Calculated properties

r2SCAN+rVV10, harmonic, at constant volume predicts that GeOsSe in P21/c (element: Ge) has a harmonic heat capacity CV at 298 K (r2SCAN) of 69.3 J/(mol K). r2SCAN+rVV10, harmonic, at constant volume gives Na3In4Te8 in P422 (element: Na, at: M) a harmonic heat capacity CV at 298 K (r2SCAN) of 366 J/(mol K).